DFT results

crystal, space group, system, method, remark, result, expt.
CdMg2O3, Cmc21, -, DFT-r2SCAN, doubtful, direction-averaged hole mass mh (harmonic mean) 1.319 m₀, -
MgCd₄SSe₄, "Imm2, No. 44", -, DFT-PBEsol, -, direction-averaged hole mass mh (harmonic mean) 0.250 m₀; shear modulus (VRH average) 15.75 GPa; modulus of elasticity (Hill average) 42.98 GPa; Hill-averaged Poisson ratio 0.364; longitudinal sound speed in the polycrystalline material 3.816 km/s, -
AgAlTiO₄, "I4̄, No. 82", -, DFT-r2SCAN, -, direction-averaged hole mass mh (harmonic mean) 3.973 m₀, -
CdSiP2, I-42d, "-2.4% uniaxial strain along [110], other dimensions held", DFT-PBEsol, -, direction-averaged hole mass mh (harmonic mean) 0.272 m₀; strain energy per atom 5.645 meV atom⁻¹; tension-positive uniaxial stress -3.665 GPa, "unstrained CdSiP2 (chalcopyrite, I-42d): hole mass 0.7 m_e"
Cs₂ThI₆, "Fm3̄m, No. 225", -, DFT-r2SCAN, doubtful, direction-averaged hole mass mh (harmonic mean) 1.079 m₀, -
Zn₇SeS₅Te, "Cm, No. 8", -, DFT-r2SCAN, -, direction-averaged hole mass mh (harmonic mean) 0.401 m₀; highest phonon frequency at q = 0 for the cell used in the calculation 331.6 cm-1; formation energy referenced to the Imm2 phases of Zn₇Se₆Te and Zn₇S₆Te 2.076 meV atom⁻¹, -